Calculated properties

- (110) RhBa$_{2}$N$_{2}$ surface (I4/mmm), top layer RhBa2N2, then RhBa2N2: DFT-r2SCAN specific surface energy 0.39 J/m^2
- Ca(O2)Cl2 (C2/m): DFT-HSE06 maximum absolute local magnetic moment on O (atomic-sphere integration) 0.56 Bohr magnetons